First-principles data

compound, space group, functional, result, lab value
trigonal NbRe2, P-3m1, PET-OMAD-S (machine-learned potential), lowest zone-center optical phonon frequency (negative if imaginary) 119.7 1/cm, -
rock-salt BaS, Fm-3m, DFT-PBEsol, static relative permittivity 14.7, static permittivity = 11.3
Hg3Ga2Te5Br2, Amm2, HSE06 with spin-orbit coupling, HSE06 band gap including spin-orbit coupling 0.89 eV; HSE06 spin-splitting energy ΔE at the VBM 62 meV; Rashba spin-orbit coupling parameter at the top of the valence band in HSE06 1.49 eV Å; HSE06 share of the spin texture along one axis near the VBM 98 %; HSE06 overall share of valence-band-edge spins along a single axis 97 %; HSE06 spin-splitting energy ΔE at the CBM 32 meV, -
L12 Mg3In, Pm-3m, "r2SCAN, for the best-conducting or the mean polarisation", energy ħω_pl of the lowest plasma resonance (highest-conductivity or mean polarisation) 11.53 eV, -